crystal, symmetry, case, theory, remark, result
MoRu6Al5, Immm, "(001) surface, ending in Ru2Al2 over MoRu2Al", r2SCAN, -, surface energy γ 2.41 J/m^2
Ca2Ru2Ga, Immm, -, r2SCAN, -, lightness (L*) 78; colour parameter a* -2; b* 4; metric chroma C*ab 4
Mg2NiAu8, Immm, -, r2SCAN, -, ⟨q_Bader⟩(Mg) 1.66 e; ⟨q_Bader⟩(Ni) 0.34 e; ⟨q_Bader⟩(Au) -0.46 e
Rb4Mg3H10, Cmce, conduction-band electrons, HSE06 with spin–orbit coupling, -, maximum PF/τ at 300 K with a Seebeck coefficient of at least 100 μV/K in magnitude 9.3 ×10¹⁰ W/(m K² s)
pseudobrookite Sc2TiO5, -, -, GW (G₀W₀@r2SCAN), -, theoretical minimum direct band gap 5.49 eV; Z factor at the valence band edge 0.75; spectral weight of the quasiparticle peak at the CBM 0.74
Pt5Al, P4/mmm, -, PET-OMat-S (machine-learned potential), -, ΔEf -0.41 eV/atom
Sn0.762W0.238S2, P-3m1, random alloy, r2SCAN+rVV10, -, volume per atom 22.4 Å^3/atom
RhCuSn4, I4/mcm, -, r2SCAN, -, ⟨q_Bader⟩(Rh) -0.87 e; ⟨q_Bader⟩(Cu) -0.02 e; ⟨q_Bader⟩(Sn) 0.22 e
HfZrMo2Si2, I4mm, -, PET-MAD-S 1.6 (machine-learned potential), -, bulk elastic modulus 164 GPa
CoV5O12, P1, -, r2SCAN+U, -, m*_DOS (electrons) 4.4 m_e; CB effective density of states at 300 K 2.3e+20 per cm³; separation between the lowest conduction band and the next one of the same spin 0.01 eV; energy of the opposite-spin conduction band minimum above the CBM 0.29 eV; valence-band hole effective mass 2.8 m_e; hole DOS effective mass 1.8 m_e
HoSCl, Pmmn, -, r2SCANh, -, magnetic moment 1.33 μB per atom
Hf2Ti2N3, C2/m, -, r2SCAN, -, ΔEf -1.75 eV/atom
PdZr2Se6, C2/m, -, r2SCAN+rVV10, -, nearest-neighbour Pd–Se distance 2.44 Å; nearest-neighbour Zr–Se distance 2.69 Å
Cs2PdBr3Cl, Amm2, -, r2SCAN+rVV10, -, electron effective mass m* 1.20 m_e
CsPdNpSe3, Cmcm, -, r2SCAN+rVV10, -, mean energy of the filled neptunium 5f states measured from the Fermi level -0.88 eV; n(Se 4p) per atom summed over filled states 4.5; mean energy of the filled selenium 4p states measured from the Fermi level -2.68 eV
Sr2Pd4As3Pb, P-4m2, -, r2SCAN, -, mean density of states in a window of roughly ±0.2 eV centred on EF 0.544 states/eV per atom
La4Al2O9, P21/c, "La antisite on the Al site (La_Al), lattice site 4e (0.15, 0.19, 0.62), growth environment where the defect forms most readily", r2SCAN with HSE06 band edges, -, formation energy at the VBM for charge state -4 23.76 eV
Au(001) on Ni2Si(101) (Co2Si structure), -, -, r2SCAN+rVV10, -, work of separation 2.91 J/m^2; work of adhesion (limited to the metal's work of cohesion) 2.79 J/m^2; equilibrium wetting angle θeq 0 degrees; interlayer distance at the interface 1.81 Å
Ag2HgSI2, Cmc21, -, r2SCAN+rVV10 and r2SCAN, signs depend on the cell's orientation, piezoelectric tensor component e15 0.04 C/m²; piezoelectric tensor component e24 0.09 C/m²; piezoelectric tensor component e31 0.03 C/m²; piezoelectric tensor component e32 0.06 C/m²; piezoelectric tensor component e33 -0.30 C/m²
Li4UO5, I4/m, conduction-band electrons, r2SCAN with spin–orbit coupling, "The electrons are so heavy that they may hop rather than move in bands, which the calculation assumes", (S²σ/τ)_max at T = 300 K 4.6 ×10¹⁰ W/(m K² s); (S²σ/τ)_max at T = 600 K 2.8 ×10¹⁰ W/(m K² s); (S²σ/τ)_max at T = 900 K 2.2 ×10¹⁰ W/(m K² s)
C9H18N2O4, P21, -, HSE06, -, theoretical Eg 6.18 eV
LiZnP, F-43m, -, r2SCAN, signs depend on the cell's orientation, piezoelectric charge constant (d14) 10.7 pC/N
La3PtGa3, Imm2, -, r2SCAN, -, electronic density of states at the Fermi level N(EF) 0.96 per eV per atom
CaGa2MoO6, C2/c, -, HSE06, -, theoretical minimum direct band gap 1.95 eV
Ca3AuGe3, C2/m, -, r2SCAN, -, elastic shear modulus 40.5 GPa; Young's modulus 97.7 GPa; Poisson's coefficient ν 0.21; density 5.47 g/cm³; hydrostatic bulk modulus 54.2 GPa; universal anisotropic index 0.20
C15 KBi2, -, -, r2SCAN+rVV10, -, density of states at the Fermi level with spin-orbit coupling 0.35 per eV per atom
FeAl2TeO8, Cmmm, at 600 K, r2SCAN+U, -, median free path of the heat carriers 26 nm; median group speed of heat-conducting phonon modes 4.5 km s⁻¹; median τ of heat-carrying phonons 5.3 ps
Sc6HfAl, P4/mmm, -, r2SCAN, -, density of states at the Fermi level with spin-orbit coupling 1.04 per eV per atom; binding energy per atom relative to free atoms (SOC included) 4.25 eV/atom
LaMg7Ni5, Imm2, -, r2SCAN, -, "optical dielectric constant (real part, 633 nm) -6.3; imaginary part of the dielectric constant at a wavelength of 633 nm 16"
CaInSn, P21/c, -, r2SCAN, -, ⟨q_Bader⟩(Ca) 1.37 e; ⟨q_Bader⟩(In) -0.35 e; ⟨q_Bader⟩(Sn) -1.02 e
IrAsS4, C2/m, conduction-band electrons, r2SCAN with spin–orbit coupling, "The undoped crystal's own electrons and holes change the coefficient by 10 μV/K or more up to 10¹⁹ per cm³ at 600 K and up to 10¹⁹ at 900 K, and the second set's often at heavier doping and lower temperature too. Those values hang on the gap, and on giving electrons and holes the same relaxation time. r2SCAN usually makes a gap too narrow. HSE06 gives these bands a gap of 0.91 eV", "Seebeck coefficient (1e+18 cm⁻³ doping, 600 K) -201 μV K⁻¹; Seebeck coefficient (1e+19 cm⁻³ doping, 600 K) -234 μV K⁻¹; Seebeck coefficient (1e+20 cm⁻³ doping, 600 K) -104 μV K⁻¹; Seebeck coefficient (1e+21 cm⁻³ doping, 600 K) -62 μV K⁻¹"
ZrTa2C, Cmmm, -, LDA, -, mean density of states in a window of roughly ±0.2 eV centred on EF 0.549 states/eV per atom; average band velocity magnitude at EF 3.614 10⁵ m/s